Simulation summary

r2SCAN+SOC predicts that MoSn2 in #140 has a unit-cell volume of 249.2 Å³, a number of atoms in the cell of 12 and a volume per atom of 20.77 Å³.

LDA gives TiMoNiAl in #216 a unit cell volume of 214.2 Å³ and a number of formula units Z of 4.

r²SCAN gives SrCa2Te3 in #164 a unit-cell volume of 204.9 Å³ and a number of formula units Z of 1.

LDA gives ordered Zn0.5Hg0.5Se in #115 a unit cell volume of 98.03 Å³ and a number of atoms in the cell of 4.

PBE predicts that Cs4CoO4 in #121 has a unit cell volume (18 atoms) of 593.1 Å³.

PBE gives pyrite-type osmium diselenide a conventional cell volume of 216.3 Å³ and a number of atoms in the cell of 12.

r²SCAN predicts that GdFe2 in #227 (remark: not the ground state) has a volume of the unit cell (Z = 8) of 396.2 Å³.

PBEsol predicts that Sr2TiSnO6 in I4/m has a unit cell volume (20 atoms) of 250.4 Å³.